| crystal | symmetry | method | result |
|---|---|---|---|
| C₁₂H₁₂S₄ | P2₁/c, #14 | r2SCAN+D3(BJ)-ATM | volume of the unit cell (112 atoms) 1138 Å³ |
| ordered Sc₀.₆Ga₀.₄N | R3̄m, #166 | LDA | volume of the unit cell (hexagonal axes, 30 atoms) 304.9 Å³; volume per atom 10.16 Å³ |
| Hf₄N | Pm3̄m, #221 | LAK | volume of the unit cell (Z = 1) 93.93 Å³ |
| Sr₉Sn₃O₂ | P4/mmm, #123 | r2SCAN+rVV10 | volume of the unit cell (Z = 1) 417.5 Å³ |
| Fe2Zn3 | P-3m1 | PBEsol | volume of the unit cell (Z = 1) 69.49 Å³ |
| Ga7BP8 | Pm | PET-OMAD-S (machine-learned potential) | volume of the unit cell (16 atoms) 300.7 Å³ |
| monoclinic KClO₃ | - | r2SCAN+D4 | volume of the unit cell (10 atoms) 166.4 Å³ |
| GdCo₂Ge₂ | I4/mmm, #139 | PBEsol | volume of the unit cell (Z = 2) 154.3 Å³ |
| Ba₂Hf₂P₃I₃ | P6̄m2, #187 | PBEsol | volume of the unit cell 306.0 Å³; number of atoms in the cell 10; volume per atom 30.60 Å³ |
| hcp Cu | - | PET-MAD-S 1.6 (machine-learned potential) | volume of the unit cell (2 atoms) 22.90 Å³ |
| Zn₂SiTe₄ | I4̄, #82 | r2SCAN | volume of the unit cell 416.6 Å³; number of formula units Z 2 |
| In3AlAs4 | Amm2 | LDA | volume of the unit cell (16 atoms) 418.1 Å³; volume per atom 26.13 Å³ |